Simulation summary

Compound & Space group & Method & Result \\
\hline
MgAgZn$_{2}$ & P4/mmm & DFT (PBEsol) & bulk elastic modulus 79 GPa \\
RbPt2S3 & R-3m & r2SCAN meta-GGA & average self-force constant of Rb 22 N/m; average self-force constant of Pt 265 N/m; average self-force constant of S 176 N/m \\
(NH$_{4}$)$_{2}$VF$_{5}$ & Pnma & HSE06 hybrid DFT & theoretical band-gap energy 3.79 eV \\
YNiAl & P-62m & r2SCAN meta-GGA & real part of the dielectric function at 633 nm 2.9; imaginary part of the relative permittivity at 633 nm 22 \\
Cs$_{2}$AgRhBr$_{6}$ & Fm$\bar{3}$m & r2SCAN+rVV10 & n(Br 4p) per atom summed over filled states 5.5; occupied Br 4p band centre relative to the VBM -1.95 eV \\
Pt$_{2}$Ge$_{3}$ & P2$_{1}$/m & r2SCAN meta-GGA & elastic constant C$_{44}$ 84.0 GPa; elastic constant C$_{55}$ 65.8 GPa; elastic constant C$_{66}$ 38.1 GPa; elastic constant C$_{15}$ 1.7 GPa; elastic constant C$_{25}$ -12.6 GPa; elastic constant C$_{35}$ -11.6 GPa \\
Rb$_{2}$Ni$_{2}$PoO$_{6}$ & C2/m & r2SCAN+U & EFG V$_{zz}$ (Rb) -12.7 ×10²¹ V/m²; η$_{Q}$(Rb) 0.20; unsigned quadrupole coupling constant (QCC) of Rb 40.9 MHz; highest zero-field quadrupole resonance frequency of the Rb nuclei 20.6 MHz; EFG V$_{zz}$ (Ni) 0.66 ×10²¹ V/m²; η$_{Q}$(Ni) 0.23 \\
suolunite (Ca$_{2}$Si$_{2}$O$_{5}$(OH)$_{2}$·H$_{2}$O) & Fdd2 & r2SCAN meta-GGA & elastic constant C$_{11}$ 107 GPa; elastic constant C$_{12}$ 22.1 GPa; elastic constant C$_{13}$ 36.2 GPa; elastic constant C$_{22}$ 126 GPa; elastic constant C$_{23}$ 59.3 GPa; elastic constant C$_{33}$ 130 GPa \\